Cs2PdSe8 in I41/acd, #142
functional: optB88-vdW
conventional cell volume: 2937 Å³
number of formula units Z: 8

YbMg4S5 in I4/m, #87
functional: DFT (r2SCAN)
unit cell volume (20 atoms): 373.2 Å³